At the r2SCAN meta-GGA level, Ni₅Al₃ [Cmmm, no. 65] (T/K = 600) shows a cubic forces at classical thermal displacements percent of harmonic of 21, a four phonon percent of heat carrying phonons scattering of 10 and a tunnelling percent of conductivity of 7.
At the r2SCAN+rVV10 level, AlSiS [R-3m] (at 300 K) shows a cubic forces at classical thermal displacements percent of harmonic of 16, a four phonon percent of heat carrying phonons scattering of 7 and a tunnelling percent of conductivity of 0.00.
According to r2SCAN+U, manganese(II) titanate-II (T/K = 300) has a cubic forces at classical thermal displacements percent of harmonic of 15, a four phonon percent of heat carrying phonons scattering of 6 and a tunnelling percent of conductivity of 7.
At the r2SCAN+rVV10 level, CuInTeS [Cc, no. 9] (T/K = 300) shows a cubic forces at classical thermal displacements percent of harmonic of 23, a four phonon percent of heat carrying phonons scattering of 17 and a tunnelling percent of conductivity of 1.